We ran vdW-DF-C09 on MoNbTa in Imma and found that its density of states within about 0.2 eV of the Fermi level is 0.478 states/eV per atom.

We ran DFT-HSE06 on a (11-20) slab of Gd2O3 (approximately 7 Å thick) and found that its ionization energy is 5.00 eV.

We ran DFT-r2SCAN on La8PtAg2 in C2/m and found that its width of hyperbolic range is 0.00 eV and its mean interband ε2 from 800 to 2500 nm is 54.

When Pt2Pd6V3 in P-1 is calculated with DFT-r2SCAN, the nearest neighbours (V–Pt) is 2.64 Å and the nearest neighbours (V–Pd) is 2.65 Å.

When ordered In0.75Ga0.25N in Cm is calculated with DFT-r2SCAN, the density is 6.74 g/cm³, the energy above competing phases is 47 meV/atom and the cohesive energy is 3.84 eV/atom.

When Y2LaSr3Te6 in C2/m is calculated with r2SCAN+rVV10, the states at the Fermi level is 0.45 per eV per atom.

We ran DFT-r2SCAN on LaAuPb in P63/mmc and found that its states at Fermi level with spin-orbit coupling is 0.18 per eV per atom.

We ran DFT-r2SCAN on Ga3Mg6Sr2 in P-62m (remark: metallic, and in good metals electrons carry most of the heat) and found that its bulk over shear modulus is 1.92, its longitudinal sound speed is 4.50 km/s, its transverse sound speed is 2.50 km/s, its mean sound speed is 2.78 km/s, its Debye temperature is 280 K and its minimum lattice thermal conductivity is 0.60 W/(m K).

We ran PET-OMat-S (machine-learned potential) on AlB2PAs2 in Imm2 and found that its volume is 16.1 Å³/atom.

We ran r2SCAN with HSE06 band edges on O vacancy in CsOH in Pnma (remark: further charges may be stable) and found that its zero phonon line (electron capture at charge +1) is 2.95 eV and its relaxation energy (electron capture at charge +1) is 2.93 eV.

When Sb vacancy in Nb2Ir2GaSb in I-42d is calculated with r2SCAN with HSE06 band edges, the unpaired electrons (charge +1) is 0.00 and the unpaired electrons (charge 0) is 1.

When AlZn2Pd in P4/mmm is calculated with DFT-r2SCAN, the width of hyperbolic range is 0.00 eV and the mean interband ε2 from 800 to 2500 nm is 17.

When SnGa3Pd4Ba2 in P-4m2 is calculated with DFT-r2SCAN, the interband ε2 (3 eV) is 5.1 and the interband ε2 (5 eV) is 6.1.

We ran DFT-r2SCAN on MgPd3Sb in P2/m and found that its states at the Fermi level is 0.34 per eV per atom.

We ran HSE06+BSE on MgLiH3 in R3c (shear strain of +0.75% between the [11-20] and [1-100] directions) and found that its refractive index at 589 nm with excitons is 2.218.

We ran DFT-r2SCAN on GaIr6Fe in P4/mmm and found that its magnetisation is 0.37 T and its spin polarisation at Fermi level is 1 %.